Calculated properties

| compound | space group | method | magnetic moment [μB per formula unit] |
|---|---|---|---|
| Lu20Pa3HfZrAl15C32 | P1, triclinic | r2SCAN meta-GGA | 0.00 |
| Gd2IrO6 | P321, trigonal | r2SCAN meta-GGA | 0.00 |